{"compound": "Fe4Ti3Mg", "space_group": "R-3m", "method": "rVV10+SOC", "remark": "another spin order may be lower", "total magnetic moment per formula unit [μB]": 1.51}
{"compound": "CuTi5P2", "space_group": "Cmcm", "method": "DFT (r2SCAN)", "total magnetic moment per formula unit [μB]": 0.00}
{"compound": "manganese metagermanate (MnGeO3)", "space_group": "Pbca", "method": "r2SCAN+rVV10", "remark": "in its own antiferromagnetic order", "total magnetic moment per formula unit [μB]": 0.00}
{"compound": "SnCs2Cl4", "space_group": "Aea2", "method": "r2SCAN+rVV10", "total magnetic moment per formula unit [μB]": 0.00}